crystal; symmetry; method; remark; result
Pnma Co2Si(001) on C2/m Al2O3(100); -; r2SCAN+rVV10 with HSE06 band edges; this method failed a lab check: a barrier's change between two metals on one substrate; "n-type Schottky barrier height 2.81 eV; p-type Schottky barrier height 3.83 eV"
ReAlPb; I4mm; WC; -; "Hill-averaged shear modulus G_H 93.30 GPa; Young's modulus (Voigt–Reuss–Hill average) 228.2 GPa; c11 266.6 GPa; c12 106.0 GPa; c13 85.62 GPa; c33 178.9 GPa"
Ni2ZrGe2; I4/mmm; HSE12s+SOC; -; theoretical band gap 0.00 eV
Ru2Si contact to GaAs (110); -; r2SCAN with HSE06 band edges; "this method failed a lab check: a barrier's change between two contacts on one III–V crystal; this method failed a lab check: a barrier's change between two nitrides or other such compounds on Si or Ge"; "n-type Schottky barrier height 0.542 eV; p-type Schottky barrier height 0.683 eV"
K3Na3HgF8; R-3m; r2SCAN; -; "distance between the nearest mercury and fluorine atoms 2.30 Å; distance between the nearest sodium and fluorine atoms 2.36 Å; distance between the nearest potassium and fluorine atoms 2.62 Å"
P-6m2 NbN(10-10) on 4H SiC(10-10); -; r2SCAN+rVV10; this method failed a lab check: work of separation; separation work 1.79 J m-2
HfNb5C3N3; P3m1; PBEsol; -; electrical resistivity at 300 K 50.2 uOhm cm
Cd4HgS3Se2; Imm2; Stillinger-Weber (force field); -; lowest optical phonon frequency at Γ (imaginary shown as negative) 60.49 1/cm
junction between InxGa1−xAs (x = 0.6875) and InxGa1−xAs (x = 0.5) on a (001) InP substrate; -; HSE06 + spin-orbit coupling; -; "barrier height for electrons going from In0.6875Ga0.3125As to In0.5Ga0.5As 0.124 eV; barrier height for holes going from In0.6875Ga0.3125As to In0.5Ga0.5As 0.051 eV; theoretical energy gap of In0.6875Ga0.3125As 0.477 eV; theoretical energy gap of In0.5Ga0.5As 0.652 eV"
Ca2Al3O5(OH)3; Cmce; r2SCAN; -; "maximum phonon frequency 3817 1/cm; highest long-wavelength LO phonon frequency ω_LO 3817 1/cm; ⟨ω_ph⟩ 651 1/cm; Debye temperature from the first moment of the phonon density of states 1249 K; largest frequency gap in the phonon band structure 2258 1/cm; E_ZPE 121.1 meV/atom"
junction between AlSb and AlxGa1−xSb (x = 0.5625) on a (001) Al0.6875Ga0.3125Sb substrate; -; HSE06 + spin-orbit coupling; -; "barrier height for electrons going from AlSb to Al0.5625Ga0.4375Sb -0.080 eV; barrier height for holes going from AlSb to Al0.5625Ga0.4375Sb -0.204 eV; theoretical energy gap of AlSb 1.516 eV; theoretical energy gap of Al0.5625Ga0.4375Sb 1.232 eV"
CaCuSF; P4/nmm; r2SCAN+U ΔSCF, scaled to measurement; -; estimated E_abs (Ce³⁺, lowest 4f→5d) 2.84 eV
C14H14CuIN2O2; Pc; r2SCAN+rVV10; -; "n-type DOS effective mass 4.9 m₀; N_C (300 K) 2.7e+20 per cm³; energy of the next conduction band above the lowest one 0.00 eV; hole effective mass 3.5 m₀; m_h* (DOS) 4.8 m₀; effective density of states for holes at room temperature 2.6e+20 per cm³"
In2AsP; P-4m2; HSE06 + spin-orbit coupling; -; "undoped conductivity σ along lattice vector a divided by scattering time τ at 600 K 0.0012 ×10¹⁸ per Ω m s; undoped conductivity σ along lattice vector a divided by scattering time τ at 900 K 0.031 ×10¹⁸ per Ω m s; undoped electrical conductivity over relaxation time along the c axis at 600 K 0.0012 ×10¹⁸ per Ω m s; undoped electrical conductivity over relaxation time along the c axis at 900 K 0.031 ×10¹⁸ per Ω m s"
CaMg3GeN4; Cm; r2SCAN; -; "B/G 1.72; P-wave velocity V_P 7.79 km s⁻¹; transverse wave speed c_T 4.46 km s⁻¹; mean sound speed 4.95 km s⁻¹; T_Debye 631 K; theoretical minimum κ_L 1.7 W/(m K)"
hafnium strontium oxide glass (Hf0.69Sr0.31O1.69); -; r2SCAN+rVV10; a learned potential made the glass; "harmonic specific heat at 500 K 0.343 J/g·K; harmonic specific heat at 600 K 0.353 J/g·K"